Simulation summary

DFT-r2SCAN predicts that orthorhombic Mg<sub>2</sub>GaTaN<sub>4</sub> [No. 31] has a bulk modulus of 149 GPa.

r2SCAN+U ΔSCF, scaled to measurement predicts that tetragonal La<sub>3</sub>Si<sub>6</sub>N<sub>11</sub> [No. 100] has an estimated energy of Ce³⁺'s lowest 4f-5d absorption of 2.77 eV.

DFT-r2SCAN predicts that orthorhombic Sm<sub>3</sub>Co<sub>6</sub>Sn<sub>5</sub> [No. 71] has a net moment without 4f moments of 0.00 μB per formula unit.

r2SCAN+rVV10 predicts that ScNi<sub>2</sub>(110) (Fd-3m) on top of HfTe<sub>5</sub>(010) (Cmcm) has a work of separation of 1.66 J/m², a shortest distance across of 2.39 Å and a contact potential of -0.275 eV.

DFT-r2SCAN predicts that rhombohedral NaNdS<sub>2</sub> [No. 166] has a mean electron effective mass of 0.55 electron masses.

DFT-r2SCAN gives orthorhombic CrCoNiRh [No. 47] a states at the Fermi level of 0.67 per eV per atom.

DFT-r2SCAN gives monoclinic HfTiNb<sub>2</sub>C<sub>4</sub> [No. 10] a wavelength (dip in reflectance) of 640 nm and a reflectance (dip in reflectance) of 31 %.

DFT-r2SCAN predicts that hexagonal TbGa<sub>2</sub> [No. 191] has a mean Bader basin volume (Tb) of 18.6 Å³ and a mean Bader basin volume (Ga) of 21.9 Å³.

rev-vdW-DF2 gives tetragonal Ca<sub>2</sub>Ru<sub>2</sub>O<sub>7</sub> [No. 141] a density of states within about 0.4 eV of the Fermi level of 0.647 states/eV per atom.

PET-OMat-S (machine-learned potential) gives orthorhombic Ta<sub>2</sub>Nb<sub>3</sub>Ge [No. 65] a volume of 18 Å³ per atom.

DFT-r2SCAN predicts that La11Co4Ge6 [C2/m] has a mean Bader basin volume (La) of 25.7 Å³, a mean Bader basin volume (Co) of 19.2 Å³ and a mean Bader basin volume (Ge) of 33.1 Å³.

r2SCAN with HSE06 band edges predicts that a V<sub>Si</sub> center in monoclinic CaAl<sub>2</sub>SiO<sub>6</sub> [No. 9] (remark: further charges may be stable) has a transition level above valence band (-1/-2) of 2.64 eV, a transition level below conduction band (-1/-2) of 4.00 eV, a transition level above valence band (-2/-3) of 3.01 eV, a transition level below conduction band (-2/-3) of 3.63 eV, a transition level above valence band (-3/-4) of 3.96 eV and a transition level below conduction band (-3/-4) of 2.69 eV.